{"compound": "potassium hexafluorohafnate", "space_group": "Fm-3m", "system": "(1 1 1) face, top layer KF3, then Hf, from the bulk band edges", "method": "r2SCAN meta-GGA", "surface electron affinity [eV]": 0.77}
{"compound": "Ca1 F1 Se2 Y1", "space_group": "P4/nmm", "method": "r²SCAN shifted to the HSE06 gap", "calculated onset above band gap [eV]": 0.18, "onset of direct absorption at 10 per μm [eV]": 3.30, "direct absorption at 589 nm [per μm]": 0.80, "efficiency of an ideal solar cell 0.5 μm thick by direct absorption [%]": 7.2}
{"compound": "Ba2 O7 Ru2", "space_group": "Fd-3m", "method": "r2SCAN meta-GGA", "density [g/cm³]": 6.35, "cohesive energy [eV/atom]": 5.06, "states at Fermi level [per eV per atom]": 0.204}
{"compound": "Al1 Fe2 Hf2", "space_group": "Immm", "method": "r2SCAN meta-GGA", "mean Bader basin volume (Hf) [Å³]": 15.3, "mean Bader basin volume (Fe) [Å³]": 19.6, "mean Bader basin volume (Al) [Å³]": 11.6}
{"compound": "B2 Cs2 Li1 Nd1 O6", "space_group": "Pbcm", "system": "at 300 K", "method": "r2SCAN meta-GGA", "lattice thermal conductivity within one 100 nm grain (a) [W/(m K)]": 0.75, "lattice thermal conductivity within one 100 nm grain (b) [W/(m K)]": 0.80, "lattice thermal conductivity within one 100 nm grain (c) [W/(m K)]": 1.1}
{"compound": "Ba2 O6 Pr1 Ru1", "space_group": "C2/m", "method": "r2SCAN meta-GGA", "distance to the next valence band of its spin [eV]": 0.15}
{"compound": "monoclinic zirconia", "space_group": "P2_1/c", "system": "complex of substitutional N on the O site and substitutional Sc on the Zr site (N_O–Sc_Zr)", "method": "PBE0", "binding energy (positive if they attract) (N_O(+2) + Sc_Zr(-1) → N_O–Sc_Zr(+1)) [eV]": 0.70, "binding energy (positive if they attract) (N_O(-1) + Sc_Zr(-1) → N_O–Sc_Zr(-2)) [eV]": -0.31}
{"compound": "C1 Si3", "space_group": "P-3m1", "system": "+3% uniaxial strain along [11-20], other dimensions held", "method": "HSE06 hybrid DFT", "lowest optical phonon at the zone centre (negative if imaginary) [cm⁻¹]": 78.79}
{"compound": "CdGeAs2(100)/YInO3(11-20) stack", "method": "r²SCAN+rVV10", "work of separation [J/m²]": 0.94, "shortest distance across [Å]": 1.82, "interface dipole [eV]": 0.58}
{"compound": "As1 Pt1 Te4", "space_group": "C2/m", "method": "r²SCAN+rVV10", "field gradient Vzz (As) [×10²¹ V/m²]": 3.59, "field gradient's asymmetry (As)": 0.33, "quadrupole coupling size (As) [MHz]": 27.0, "highest NQR line (As) [MHz]": 13.7}
{"compound": "Ga3 Ge1 Rh2 Sc2", "space_group": "Cm", "method": "r2SCAN meta-GGA", "permittivity at 633 nm (ε1)": -2.3, "permittivity at 633 nm (ε2)": 16}
{"compound": "Mg4Cu2Ga3", "space_group": "C2/m", "method": "r2SCAN meta-GGA", "interband ε2 (0.5 eV)": 83, "interband ε2 (0.75 eV)": 57, "interband ε2 (1 eV)": 48, "interband ε2 (1.25 eV)": 43, "interband ε2 (1.5 eV)": 29, "interband ε2 (2 eV)": 24}
{"compound": "Ca2 O6 Pu1 Rb3", "space_group": "C2/m", "method": "r²SCAN+U", "energy above hull [meV/atom]": 0.0, "density [g/cm³]": 5.47}
{"compound": "F1 Mn1 O3 Sr2", "space_group": "P4/nmm", "system": "at 300 K", "method": "r²SCAN+U", "lattice thermal conductivity within one 100 nm grain (a) [W/(m K)]": 3.1, "lattice thermal conductivity within one 100 nm grain (b) [W/(m K)]": 3.1, "lattice thermal conductivity within one 100 nm grain (c) [W/(m K)]": 1.3}
{"compound": "Cd1 In4 Mg1 O8", "space_group": "F-43m", "method": "GGA-PBEsol", "remark": "doubtful", "hole mass (harmonic mean over directions) [m_e]": 8.699}
{"compound": "CdCN2(01-12)/AgScO2(0001) stack", "method": "r²SCAN+rVV10", "work of separation [J/m²]": 0.790, "shortest distance across [Å]": 2.10, "interface dipole [eV]": -0.517}
{"compound": "cadmium silicon phosphide", "space_group": "I-42d", "system": "P self-interstitial (P_i)", "method": "r²SCAN with HSE06 band edges", "transition level above valence band (+2/+1) [eV]": 0.28, "transition level below conduction band (+2/+1) [eV]": 1.74, "transition level above valence band (+1/0) [eV]": 0.84, "transition level below conduction band (+1/0) [eV]": 1.17, "transition level above valence band (0/-1) [eV]": 1.44, "transition level below conduction band (0/-1) [eV]": 0.57}
{"compound": "In3SnTe4", "space_group": "I4/mmm", "method": "r²SCAN+rVV10", "colour CIELAB (L*)": 79, "colour CIELAB (a*)": -8, "colour CIELAB (b*)": -4, "colour CIELAB (C*)": 9}
{"compound": "Pm-3n Nb3Au(100) on I4/mcm Fe2B(001)", "method": "r²SCAN+rVV10", "work of separation [J/m²]": 4.77, "shortest distance across [Å]": 2.25, "contact potential [eV]": -0.85}
{"compound": "Ge3 La2 Rh4 Sn1", "space_group": "P-4m2", "method": "r2SCAN meta-GGA", "interband ε2 (0.5 eV)": 54, "interband ε2 (0.75 eV)": 46, "interband ε2 (1 eV)": 46, "interband ε2 (1.25 eV)": 29, "interband ε2 (1.5 eV)": 17, "interband ε2 (2 eV)": 15}
{"compound": "Cr1 Ru1 V1", "space_group": "P4/nmm", "method": "r2SCAN meta-GGA", "largest spin moment within a sphere [μB]": 2.00}
{"compound": "Au2 Sn1 Zn4", "space_group": "P4_2/mnm", "method": "r2SCAN meta-GGA", "permittivity at 633 nm (ε1)": -26, "permittivity at 633 nm (ε2)": 24}
{"compound": "Ba3OsO6", "space_group": "P-1", "method": "r2SCAN meta-GGA", "net moment [μB per atom]": 0.00}
{"compound": "B4 zinc oxide", "system": "complex of substitutional N on the O site and substitutional N on the O site (N_O–N_O)", "method": "HSE06 hybrid DFT", "net spin moment (charge +2) [μB]": 0, "net spin moment (charge -1) [μB]": 1, "net spin moment (charge -2) [μB]": 0}
{"compound": "Mg1 S4 Ta2", "space_group": "Imm2", "system": "at 600 K", "method": "r2SCAN meta-GGA", "frequency below which heat is carried (50%) [cm-1]": 76, "frequency below which heat is carried (90%) [cm-1]": 125}
{"compound": "Ag2 Au1 La2", "space_group": "Amm2", "method": "r2SCAN meta-GGA", "interband ε2 (0.5 eV)": 75, "interband ε2 (0.75 eV)": 61, "interband ε2 (1 eV)": 41, "interband ε2 (1.25 eV)": 30, "interband ε2 (1.5 eV)": 18, "interband ε2 (2 eV)": 9.2}
{"compound": "Mg1 Pd14 Pt1", "space_group": "P4/mmm", "method": "r2SCAN meta-GGA", "sizes of spin moments (with spin-orbit coupling, Pd) [μB]": 0.27, "sizes of spin moments (with spin-orbit coupling, Pt) [μB]": 0.31, "net spin moment (with spin-orbit coupling) [μB per formula unit]": 3.84}
{"compound": "Sc2Se3", "space_group": "Fddd", "method": "HSE06 hybrid DFT", "calculated least direct gap [eV]": 1.47, "experiment": "band gap = 2.13 eV"}
{"compound": "Ba1 Ge1 Ni1", "space_group": "Pnma", "method": "r2SCAN meta-GGA", "energy of formation [eV per atom]": -0.55}
{"compound": "B3 Pd1 W3", "space_group": "Cmcm", "method": "r2SCAN meta-GGA", "states at Fermi level with spin-orbit coupling [per eV per atom]": 0.29}
{"compound": "Br2 Cl6 K3 Nb1", "space_group": "C2/m", "method": "r²SCAN+rVV10", "energy above hull [meV/atom]": 72, "cohesive energy [eV/atom]": 3.48, "density [g/cm³]": 2.55}
{"compound": "Ga1 Ti4 Zn5", "space_group": "C2/m", "method": "r2SCAN meta-GGA", "electrons per atom (filled shells, Ti 3d)": 3.2, "band centre from the Fermi level (filled shells, Ti 3d) [eV]": -1.49, "electrons per atom (filled shells, Zn 3d)": 9.9, "band centre from the Fermi level (filled shells, Zn 3d) [eV]": -7.36, "electrons per atom (filled shells, Ga 4s)": 1.4, "band centre from the Fermi level (filled shells, Ga 4s) [eV]": -6.81}